Computed values

compound & space group & system & theory & remark & result \\
\hline
Hf$_6$CoGa$_2$ & P-62m, hexagonal & at 8 GPa & DFT-LDA & - & density of states within about 0.2 eV of the Fermi level 1.024 states/eV per atom \\
Ta3Se4 & C2/m & - & r²SCAN & - & shear modulus 60.9 GPa; Young's modulus 152 GPa; Poisson ratio 0.25; density 10.2 g/cm³; hydrostatic bulk modulus 97.4 GPa; universal anisotropy index 0.37 \\
Y$_5$SbSe$_5$ & C2/m, monoclinic & - & r2SCAN+rVV10 & - & wavelength (dip in reflectance) 730 nm; reflectance (dip in reflectance) 6 % \\
TaGeTe$_4$ & Cmc2$_1$, orthorhombic & - & r2SCAN+D3(BJ) & - & density of states within about 0.4 eV of the Fermi level 0.375 states/eV per atom \\
Ti$_2$Rh$_2$BiSb & Pm, monoclinic & - & r²SCAN & - & elastic constant (C46) 1.5 GPa \\
In$_2$GaAlSb$_4$ & P3m1, trigonal & - & GGA-PBEsol & without LO-TO splitting & highest zone-center phonon frequency 307 cm-1 \\
barium carbonate & Pmmn, orthorhombic & n-type carriers & r2SCAN + SOC & - & Seebeck coefficient at 600 K (doping 1e+18 per cm³) -832 μV/K; Seebeck coefficient at 600 K (doping 1e+19 per cm³) -634 μV/K; Seebeck coefficient at 600 K (doping 1e+20 per cm³) -436 μV/K; Seebeck coefficient at 600 K (doping 1e+21 per cm³) -240 μV/K \\
SrAl$_2$O(BO$_3$)$_2$ & R-3c, rhombohedral & neutral point defect $\mathrm{V_{Sr}}$, Sr-rich & r²SCAN & - & unrelaxed formation energy 12.13 eV; change of net moment 2 μB \\